| Formula | Symmetry | Method | Result |
|---|---|---|---|
| NaBC | P-6m2 | HSE06 | cell volume V (Z = 1) 28.44 Å³ |
| VPdNi | Imm2 | GGA-PBE | cell volume V 78.20 Å³; number of formula units Z 2 |
| Nb4WSi3 | I4/mcm | PET-OMat-S (machine-learned potential) | cell volume V 508.6 Å³; number of atoms in the cell 32 |
| NaGaSiO4 | I-4 | LDA | cell volume V 178.7 Å³; number of formula units Z 2 |
| Cs2HgPbS4 | C2 | GGA-PBEsol | cell volume V (16 atoms) 515.3 Å³ |
| CsVN2 | C2/c | r²SCAN | cell volume V 364.3 Å³; number of atoms in the cell 16 |
| CdZnS2 | Cm | MACE-MPA-0 (machine-learned potential) | cell volume V (16 atoms) 369.1 Å³ |
| Fe5Al8 | P4/mmm | r²SCAN | cell volume V 190.2 Å³; number of atoms in the cell 13 |
| As4S3O | P1 | rVV10 | cell volume V 181.9 Å³; number of atoms in the cell 8 |
| CdB21N21 | P-6 | r2SCAN+D4 | cell volume V (43 atoms) 508.3 Å³; volume per atom 11.82 Å³ |
| Li3TlV2O6 | Pc | PBE+U | cell volume V (Z = 2) 306.2 Å³ |
| BaHfTi2O7 | Imma | PET-OMat-S (machine-learned potential) | cell volume V (Z = 4) 558.1 Å³ |